Computed values

Sr$_{3}$Fe$_{3}$TaSi$_{2}$O$_{14}$ in P321 by r²SCAN+U, with HSE06's ε∞ -> frequency of the highest optical mode at the Γ point (LO–TO splitting included) 1016 cm⁻¹